Simulation summary

Nb$_{2}$Ge [P4/nmm]; r²SCAN+rVV10; conventional cell volume (Z = 2) 102.4 Å³; volume per atom 17.07 Å³
LaFe2Ge2 [I4/mmm]; r²SCAN+SOC; unit-cell volume 171.6 Å³; number of formula units Z 2
PbFCl-type ZrOS; r²SCAN+rVV10; cell volume V (Z = 2) 82.08 Å³
Ruddlesden-Popper Sr$_{2}$TiO$_{4}$ [I4/mmm]; PET-MAD-S 1.6+D3(BJ) (machine-learned potential); cell volume V 188.7 Å³; number of formula units Z 2
CrGa$_{4}$ [Im$\bar{3}$m]; GGA-PBEsol; unit-cell volume (10 atoms) 174.9 Å³
RuIrAgCu [P3m1]; optB88-vdW; volume of the conventional unit cell (4 atoms) 58.53 Å³
CoNiZnGe [I$\bar{4}$m2]; GGA-PBEsol; cell volume 92.29 Å³; number of formula units Z 2
Ti$_{2}$Ru [I4/mmm]; GGA-PBEsol; volume of the unit cell (Z = 2) 88.71 Å³
CaAu$_{7}$Si$_{2}$ [Cmmm]; r²SCAN; unit cell volume 728.4 Å³; number of atoms in the cell 40; volume per atom 18.21 Å³
CsPd2Si2 [I4/mmm]; GGA-PBE; unit cell volume 257.3 Å³; number of atoms in the cell 10
h-TiAl$_{2}$; r²SCAN; unit cell volume (12 atoms) 188.5 Å³
CsSrSb$_{2}$As$_{2}$ [Pm]; GGA-PBEsol; cell volume (Z = 1) 191.7 Å³
PdNi$_{5}$ [P$\bar{6}$m2]; EAM (force field); unit cell volume (Z = 1) 70.56 Å³
ordered Cd$_{0.75}$Mg$_{0.25}$S$_{0.75}$Te$_{0.25}$ [P3m1]; HISS; unit cell volume 213.1 Å³; number of atoms in the cell 8
VScS2Se2 [P3m1, #156]; PBE+D3(BJ); volume of the conventional unit cell (6 atoms) 119.8 Å³
Ti$_{3}$NbIn$_{2}$C$_{2}$ [P3m1]; r²SCAN; unit cell volume (Z = 1) 121.3 Å³
Ti2VSi3 [Amm2]; r²SCAN+D3(BJ)-ATM; unit cell volume (Z = 2) 164.1 Å³
Ba5Ta2O9(O2) [Cmcm]; r²SCAN; volume of the conventional unit cell 1166 Å³; number of formula units Z 4; volume per atom 16.19 Å³
Sc$_{2}$Tc$_{3}$Ru [R$\bar{3}$m]; r²SCAN; cell volume V (hexagonal axes) 299.7 Å³; number of atoms in the cell 18
SrGeS$_{3}$ [R32]; r²SCAN; cell volume (hexagonal axes) 715.9 Å³; number of formula units Z 6
CsSrCaO$_{6}$I [R3]; HSE; conventional cell volume (hexagonal axes, Z = 3) 513.1 Å³; volume per atom 17.10 Å³
La2AuSi [Amm2]; r²SCAN+SOC; cell volume V 217.4 Å³; number of atoms in the cell 8
PbSi$_{6}$CGe$_{6}$ [Cm]; r²SCAN; volume of the unit cell 569.9 Å³; number of atoms in the cell 28
LiVO$_{2}$ [R$\bar{3}$m]; PET-OMAD-S (machine-learned potential); unit cell volume (hexagonal axes, 12 atoms) 98.25 Å³